Simulation summary

Compound & Symmetry & Theory & Average volume per atom [Å³/atom] \\
\hline
SbSiSe4 & C2/c, monoclinic & r2SCAN+rVV10 & 30 \\